double perovskite Ca2MnWO6, (10-1) surface, terminated by O over O, O and Ca, from the bulk band edges / DFT-HSE06 / surface ionization energy 6.10 eV
AgCdAlTe3 (Cm, monoclinic), (010) surface, terminated by AgCdAlTe3 over AgCdAlTe3, from the bulk band edges / DFT-HSE06 / surface ionization energy 5.29 eV
copper(II) tungstate (P-1, triclinic), (01-1) surface, terminated by O over Cu, from the bulk band edges / DFT-HSE06 / surface ionization energy 7.56 eV
Ag2BiSbSe4 (Imma, orthorhombic), (110) surface, film 8.6 angstroms in thickness / SG4 / surface ionization energy 4.31 eV
Rb2WS4 (Pnma), (001) surface, ending in Rb over 2 S, from the bulk band edges / r2SCAN+rVV10 / surface ionization energy 5.19 eV
Li2NiO2, thin film exposing the (0001) face, roughly 10 angstroms thick / HSE12 / ionization energy 4.38 eV
CsH3P2O6 (P-1, triclinic), (011) surface, terminated by 2 H over half a layer of O and O, from the bulk band edges / DFT-HSE06 / surface ionization energy 7.10 eV
rock-salt barium monotelluride, (100) surface / DFT-r2SCAN / surface ionization energy 4.51 eV; vs measured: BaTe (cubic, Fm-3m): surface ionisation energy 4.8 eV (298 K, photoelectric threshold)